r²SCAN predicts that ZnCo4Ta3 in Im-3m, cubic has a crystallographic density Dx of 12.72 g/cm^3, a cohesive energy (E_coh) of 5.66 eV atom⁻¹ and a DOS(EF) of 0.507 per eV per atom.

SevenNet-0 (machine-learned potential) predicts that calcium disilicide (CaSi2) in P6/mmm, hexagonal (constrained to the BaSi2 lattice) has a lowest q = 0 optical phonon frequency ν_opt (minus sign if imaginary) of -150.8 1/cm.

r2SCAN+rVV10 shifted to the HSE06 gap predicts that ordered Cs0.5Rb0.5TlTe in P-3m1, trigonal has a zero-frequency electronic refractive index of 2.77, a high-frequency dielectric constant ε∞ of 7.70, a n at 589 nm of 3.38, a Δn (long-wavelength limit) of 0.132, a birefringence (λ = 589 nm) of 0.159 and an optical absorption edge at 1 μm⁻¹ (direct transitions only) of 2.26 eV.

r2SCAN+rVV10 gives hexagonal AlN (10-10) covered by cubic VH2 (111) a shortest interatomic distance across the interface of 2.02 Å and an interface dipole potential step ΔV of 0.517 eV.

r²SCAN predicts that NiZr2Sb2 in P63/mmc, hexagonal has a formation energy per atom of -0.70 eV atom⁻¹.

r²SCAN predicts that a neutral copper vacancy defect in SnCu3Cs2F12 in R-3m, rhombohedral (36-atom supercell, elemental reference states) (remark: not the ground state; doubtful) has an energy of formation of 4.17 eV.

r²SCAN gives Fe2LuSi2 in I4/mmm, tetragonal a reflectance at a wavelength of 450 nm of 39 %, a reflectance at a wavelength of 550 nm of 47 %, a reflectance at a wavelength of 633 nm of 48 % and a reflectance at a wavelength of 650 nm of 49 %.

r²SCAN gives Al2B3P4As in R3m a lattice parameter a of 3.494 Å, a cell length c of 43.91 Å, a crystallographic density Dx of 3.060 g/cm^3 and an average distance from each atom to its closest neighbor of 2.089 Å.

r²SCAN predicts that TiZr6Sb2 in P-62m, hexagonal has an elastic constant C11 of 183 GPa, an elastic constant C12 of 87.0 GPa, an elastic constant C13 of 77.5 GPa, an elastic constant C33 of 124 GPa and an elastic constant C44 of 69.9 GPa.

r²SCAN predicts that ScSrS2F in P4/mmm, tetragonal has a static relative permittivity of 29.9.

r2SCAN + SOC gives AlCdSbS in R3m, rhombohedral (remark: The undoped crystal's own electrons and holes change the coefficient by 10 μV/K or more up to 10¹⁸ per cm³ at 600 K and up to 10¹⁹ at 900 K, and the second set's often at heavier doping and lower temperature too. Those values hang on the gap, and on giving electrons and holes the same relaxation time. r2SCAN usually makes a gap too narrow. HSE06 gives these bands a gap of 0.83 eV) an intrinsic Seebeck coefficient at 300 K of -162 μV K⁻¹, an intrinsic Seebeck coefficient at 600 K of -118 μV K⁻¹ and an intrinsic Seebeck coefficient at 900 K of -102 μV K⁻¹.

r2SCAN+rVV10 with HSE06 band edges predicts that an orthorhombic YF3 (010)/orthorhombic GeSe (001) stack has a valence band lineup (YF3 measured from GeSe) of -5.61 eV and a conduction band lineup (YF3 measured from GeSe) of 3.37 eV.

r²SCAN predicts that NpPa6N12 in R-3, rhombohedral has an rms displacement of Pa along c at 298 K of 0.052 Å, an rms vibrational amplitude of protactinium in a direction perpendicular to c at 298 K of 0.052 Å, an rms displacement of Np along c at 298 K of 0.050 Å, an rms vibrational amplitude of neptunium in a direction perpendicular to c at 298 K of 0.046 Å, an rms displacement of N along c at 298 K of 0.073 Å and an rms vibrational amplitude of nitrogen in a direction perpendicular to c at 298 K of 0.075 Å.

r2SCAN-L predicts that CdNa2SiS2Se2 in Fmm2, orthorhombic (remark: doubtful) has a harmonic mean of the directional hole effective masses of 1.103 mₑ.

r²SCAN predicts that orthorhombic TiY2O5 in Pnma, orthorhombic has an average linear thermal expansion coefficient at 300 K of 7.3 ppm/°C, an average linear thermal expansion coefficient between 300 and 1000 K of 8.6 ppm/°C, a full-QHA average linear expansion coefficient α at 300 K of 7.5 ppm/°C, a mean Gruneisen coefficient γ(300 K) of 1.33, an isochoric temperature derivative of pressure at 300 K of 3.2 MPa/K and a volumetric expansion from zero-point vibrations relative to the static lattice of 0.67 % of volume.

r2SCAN with HSE06 band edges gives a lithium interstitial in cation-ordered rock-salt lithium orthoniobate (in the growth limit that most favours this defect) (remark: further charges may be stable) a formation energy in the +1 charge state with the Fermi level at the valence band maximum of -3.04 eV, a formation energy in the 0 charge state with the Fermi level at the valence band maximum of 1.53 eV and a formation energy in the -1 charge state with the Fermi level at the valence band maximum of 7.13 eV.

r²SCAN gives Pt3Sr4Si in Pmm2, orthorhombic a Pt–Si nearest-neighbor distance of 2.38 Å, a dNN(Pt–Pt) of 2.74 Å and a Sr–Pt nearest-neighbor distance of 3.09 Å.

r²SCAN gives Zn2AuSc2 in I4mm, tetragonal a Bader partial charge averaged over Sc sites of 1.50 e, a Bader partial charge averaged over Au sites of -1.32 e and a Bader partial charge averaged over Zn sites of -0.84 e.

r2SCAN+rVV10 gives trigonal Se (10-10) covered by tetragonal ZnGeAs2 (110) a W_sep of 0.44 J m⁻², a shortest interatomic distance across the interface of 2.42 Å and an interface dipole potential step ΔV of 0.10 eV.

r²SCAN gives BaO2 in C2/c an EFG tensor eigenvalue Vzz for Ba of 7.53 ×10²¹ V/m², an EFG asymmetry parameter η at the Ba site of 0.32, a magnitude of the Ba quadrupole coupling constant of 43.0 MHz, a maximum barium nuclear quadrupole resonance (NQR) frequency of 21.9 MHz, an EFG tensor eigenvalue Vzz for O of 28.7 ×10²¹ V/m² and an EFG asymmetry parameter η at the O site of 0.04.

r2SCAN+rVV10 gives the (1 0 -2) facet of Yb3LaS6 in P21/m, monoclinic (top layer La, then S) a direction-averaged surface stress (tensile positive) of 0.2 N/m.

r2SCAN + SOC predicts that C14H16N2O5S in P-1, triclinic has an energy separation of the spin-split valence bands of 0.00 meV, a spin-splitting parameter α of the valence band of 0.00 eV Å, a conduction-band spin splitting of 0.00 meV and a spin-splitting coefficient αCB of 0.00 eV Å.

HSE gives NaAg2NiF6 in P21/c a calculated band-gap energy of 0.00 eV.

r²SCAN gives MoNb12O33 in P1, triclinic (remark: signs depend on the cell's orientation) a piezo coefficient d11 of -0.2 pC/N, a piezo coefficient d12 of 0.1 pC/N, a piezo coefficient d13 of 0.1 pC/N, a piezo coefficient d14 of -1.5 pC/N, a piezo coefficient d15 of 0.0 pC/N and a piezo coefficient d16 of 0.1 pC/N.

r2SCAN with HSE06 band edges predicts that P on Al's site in GaAlP2 in P-4m2 has an ε(2+/+) − Ev of 1.16 eV, an Ec − ε(2+/+) of 1.13 eV, an ε(+/0) − Ev of 1.46 eV, a donor ionization energy (+/0) of 0.82 eV, an acceptor ionization energy (0/-) of 2.17 eV and an Ec − ε(0/-) of 0.12 eV.

r²SCAN predicts that CuAgRb2F6 in Fm-3m, cubic has a spacing between the uppermost valence band and the next one of like spin of 0.35 eV.

r²SCAN predicts that the (10-12) facet of IrPtNiO6 in P-31c, trigonal (top layer 2 O, then 2 O and PtIr) has a surface energy γ of 1.12 J m⁻².

r²SCAN predicts that Nb2BaN4 in Cc, monoclinic has a maximum e33 over all directions of 1.02 C m⁻², a maximum longitudinal g coefficient of 318 mV m/N, a highest thickness coupling coefficient k_t² of 12.8 %, a k²_max (thickness-shear mode) of 27.2 %, a maximum effective transverse piezoelectric stress constant of a clamped thin film of 1.45 C m⁻² and an energy harvesting figure of merit in the optimum orientation of 12.8 GPa.

HSE06 + SOC predicts that holes in Pb2B2O5 in P1 has a highest power factor normalised by the relaxation time at 300 K of 5.6 ×10¹⁰ W/(m K² s), a highest power factor normalised by the relaxation time at 600 K of 5.1 ×10¹⁰ W/(m K² s) and a highest power factor normalised by the relaxation time at 900 K of 4.8 ×10¹⁰ W/(m K² s).

r²SCAN gives In7La in Fm-3m, cubic an ε″ (interband, 0.5 eV) of 172, an ε″ (interband, 0.75 eV) of 90, an ε″ (interband, 1 eV) of 47, an ε″ (interband, 1.25 eV) of 39, an ε″ (interband, 1.5 eV) of 36 and an ε″ (interband, 2 eV) of 19.

r²SCAN gives TiTaNiPt in P4mm a real part of the dielectric function at 633 nm of -0.54 and an optical dielectric constant (imaginary part, 633 nm) of 26.

r²SCAN predicts that AgGa8 in I4/mmm has a Bader partial charge averaged over Ag sites of -0.22 e and a Bader partial charge averaged over Ga sites of 0.03 e.